* Sc5MgBi3 in P63/mcm: r²SCAN total magnetic moment 4.21 μB/formula unit
* LaNi₂As₂ in No. 129: r²SCAN total magnetic moment per formula unit 0.00 μB
* Y2Mn2Cu15 in R-3m: r²SCAN total magnetization per formula unit 0.00 Bohr magnetons
* BiSc₃Te₂ in No. 12: r2SCAN+rVV10 magnetic moment 0.00 μB/formula unit